Computed values

Nb5Se4 in I4/m | r2SCAN+rVV10 | volume of the conventional unit cell (18 atoms) 337.1 Å³
tetragonal Al2PtNi in P4/mmm, no. 123 | vdW-DF2 | volume of the conventional unit cell 57.42 Å³ | number of formula units Z 1 | volume per atom 14.36 Å³
monoclinic CsHS3 in P21, no. 4 | PET-OMat-S (machine-learned potential) | volume of the conventional unit cell (Z = 2) 303.4 Å³ | volume per atom 30.34 Å³
orthorhombic InTlPt10AsP in Pmm2, no. 25 | DFT (PBEsol) | volume of the conventional unit cell 224.1 Å³ | number of atoms in the cell 14
PbTiO3 in Amm2 | r2SCAN meta-GGA | volume of the conventional unit cell (Z = 2) 125.8 Å³ | volume per atom 12.57 Å³
tetragonal LuAsSb in P4/nmm, no. 129 | HSE06 hybrid DFT | volume of the conventional unit cell 144.5 Å³ | number of atoms in the cell 6
triclinic C20H24N4O6 in P-1, no. 2 | r2SCAN+rVV10 | volume of the conventional unit cell (Z = 1) 479.0 Å³
Cs2CdMn2S4 in P42/nnm | r2SCAN+rVV10 | volume of the conventional unit cell (18 atoms) 480.8 Å³